First-principles data

Formula; Symmetry; experiment; Theory; Result
triclinic C14H14CdCl2N2O4; P-1, #2; -; r²SCAN+rVV10 shifted to the HSE06 gap; "refractive index at long wavelengths 1.80; electronic permittivity 3.25; refractive index at 589 nm 1.86; birefringence at long wavelengths 0.414; birefringence at 589 nm 0.485; Abbe number 20"
C13H14O6; P-1; -; r²SCAN+rVV10 shifted to the HSE06 gap; "refractive index at long wavelengths 1.70; electronic permittivity 2.88; refractive index at 589 nm 1.74; birefringence at long wavelengths 0.325; birefringence at 589 nm 0.366; Abbe number 24"
orthorhombic CaLiNaBr4; Imma, #74; -; r²SCAN+rVV10 shifted to the HSE06 gap; "refractive index at long wavelengths 1.72; electronic permittivity 2.95; refractive index at 589 nm 1.75; birefringence at long wavelengths 0.011; birefringence at 589 nm 0.012; Abbe number 36"
orthorhombic Pr6N3S4Br; Pnma, #62; -; r²SCAN shifted to the HSE06 gap; "refractive index at long wavelengths 2.49; electronic permittivity 6.18; refractive index at 589 nm 2.66; birefringence at long wavelengths 0.043; birefringence at 589 nm 0.062; onset of direct absorption at 1 per μm 2.50 eV"
cubic Zn4IrY; F-43m, #216; -; r²SCAN shifted to the HSE06 gap; "refractive index at long wavelengths 4.60; electronic permittivity 21.1; refractive index at 589 nm 5.88; onset of direct absorption at 1 per μm 1.27 eV; calculated onset above band gap 0.28 eV; onset of direct absorption at 10 per μm 1.50 eV"
SrPdS2; Cmcm; -; r²SCAN shifted to the HSE06 gap; "refractive index at long wavelengths 2.64; electronic permittivity 6.98; refractive index at 589 nm 3.05; birefringence at long wavelengths 0.424; birefringence at 589 nm 0.947; onset of direct absorption at 1 per μm 1.73 eV"
orthorhombic Pb4RaS5; Immm, #71; -; r²SCAN shifted to the HSE06 gap + spin-orbit coupling; "refractive index at long wavelengths 3.45; electronic permittivity 11.9; refractive index at 589 nm 4.30; birefringence at long wavelengths 0.144; birefringence at 589 nm 0.419; onset of direct absorption at 1 per μm 1.14 eV"
tetragonal Ba4SbSe2Br; I4/mmm, #139; -; r²SCAN+rVV10 shifted to the HSE06 gap; "refractive index at long wavelengths 2.45; electronic permittivity 6.02; refractive index at 589 nm 2.54; birefringence at long wavelengths 0.032; birefringence at 589 nm 0.056; onset of direct absorption at 1 per μm 1.20 eV"
beta-GaS; -; refractive index = 2.715 (at 633 nm), electronic permittivity = 6.7 (hexagonal, in the basal plane); r²SCAN+rVV10 shifted to the HSE06 gap; "refractive index at long wavelengths 2.49; electronic permittivity 6.21; refractive index at 589 nm 2.63; birefringence at long wavelengths 0.048; birefringence at 589 nm 0.021; onset of direct absorption at 1 per μm 2.91 eV"
tetragonal Os2ZnO6; P42/mnm, #136; -; r²SCAN shifted to the HSE06 gap; "refractive index at long wavelengths 3.40; electronic permittivity 11.6; refractive index at 589 nm 4.42; birefringence at long wavelengths 0.106; birefringence at 589 nm 1.363; onset of direct absorption at 1 per μm 1.48 eV"
triclinic C19H14IN; P-1, #2; -; r²SCAN+rVV10 shifted to the HSE06 gap; "refractive index at long wavelengths 1.94; electronic permittivity 3.75; refractive index at 589 nm 2.05; birefringence at long wavelengths 0.416; birefringence at 589 nm 0.572; Abbe number 8.3"
monoclinic CuBiO3; P21/c, #14; -; r²SCAN shifted to the HSE06 gap; "refractive index at long wavelengths 2.59; electronic permittivity 6.72; refractive index at 589 nm 3.06; birefringence at long wavelengths 0.231; birefringence at 589 nm 0.181; onset of direct absorption at 1 per μm 2.16 eV"